{"formula": "tin telluride (SnTe3)", "sg": "P21/m, no. 11", "xc": "r2SCAN+rVV10", "incompressibility [GPa]": 22}
{"formula": "Ruddlesden–Popper LiLaTiO4", "xc": "r2SCAN meta-GGA", "VB1–VB2 splitting [eV]": 0.00}
{"formula": "layered perovskite Ca2Nb2O7", "sg": "P21, no. 4", "xc": "an optimally tuned hybrid (PBE-based, with a spin-orbit correction)", "computed band gap indirectness (E_dir − E_g) from the optimally tuned hybrid [eV]": 0.00}
{"formula": "InSiSe3", "sg": "P-31m, no. 162", "case": "missing Se atom (VSe), in the growth environment that most promotes this defect", "xc": "r2SCAN+rVV10 with HSE06 band edges", "defect formation energy ΔH_D,q (q = +2, E_F = E_V) [eV]": 0.46, "defect formation energy ΔH_D,q (q = +1, E_F = E_V) [eV]": 0.82, "defect formation energy ΔH_D,q (q = 0, E_F = E_V) [eV]": 1.51, "defect formation energy ΔH_D,q (q = -1, E_F = E_V) [eV]": 3.34, "defect formation energy ΔH_D,q (q = -2, E_F = E_V) [eV]": 5.23}
{"formula": "Zr-Fe-Co compound Zr4FeCo", "sg": "I422, no. 97", "xc": "DFT (PBEsol)", "enthalpy of formation [eV atom⁻¹]": -0.24}
{"formula": "ordered BeSn0.5Si0.5P2", "sg": "I-4, no. 82", "xc": "SCAN0", "computed smallest direct gap [eV]": 2.713}
{"formula": "chromium titanium telluride (Cr4TiTe8)", "sg": "P-3m1, no. 164", "xc": "r2SCAN+rVV10", "avg. Bader charge (Cr) [e]": 0.97, "avg. Bader charge (Ti) [e]": 1.43, "avg. Bader charge (Te) [e]": -0.66}
{"formula": "AlSI", "sg": "P21/m", "xc": "r2SCAN+D3(BJ)", "atomic volume [Å^3/atom]": 30.3}
{"formula": "La2WO6", "sg": "P212121", "xc": "r2SCAN meta-GGA", "effective longitudinal optical phonon frequency [meV]": 66}
{"formula": "BP(110) deposited on AgInO2(01-12)", "xc": "r2SCAN+rVV10", "work of separation [J m⁻²]": 2.09, "d_min (film–substrate) [Å]": 1.41, "dipole potential step across the interface [eV]": 0.87}
{"formula": "Ba20Ru11IrO48", "sg": "Pm", "xc": "r2SCAN meta-GGA", "distance to the convex hull [meV/atom]": 0.0, "cohesive energy E_c [eV atom⁻¹]": 5.38, "density [g/cc]": 6.30, "heat of formation with spin-orbit effects included [eV atom⁻¹]": -2.216}
{"formula": "Ta-Pt compound TaPt", "sg": "Pmma, no. 51", "case": "(100) surface, 16.1 Å thick film", "xc": "HSE06 hybrid DFT", "computed band gap [eV]": 0.00, "experiment": "bulk TaPt (phase not stated): band gap 0 eV (a metal, no gap)"}
{"formula": "ordered HgSe0.8Te0.2", "sg": "R3m, no. 160", "xc": "r2SCAN meta-GGA", "atomic volume [Å^3/atom]": 30.8}
{"formula": "strontium calcium selenide (Sr2CaSe3)", "sg": "P-3m1, no. 164", "xc": "HSE06 hybrid DFT", "computed smallest direct gap [eV]": 3.825}
{"formula": "Er-Pd-Al compound Er2PdAl3", "sg": "P63/mmc, no. 194", "xc": "r2SCAN meta-GGA", "average vacancy-set energy [eV]": 1.69}
{"formula": "Si2(CN2)N2", "sg": "Aea2, no. 41", "case": "Ta at an interstitial site (Ta_i)", "xc": "r2SCAN with HSE06 band edges", "remark": "further charges may be stable", "N_unpaired (q = +4)": 1, "N_unpaired (q = +3)": 0.00, "N_unpaired (q = +2)": 1, "N_unpaired (q = +1)": 0.00, "N_unpaired (q = 0)": 1, "N_unpaired (q = -1)": 0.00}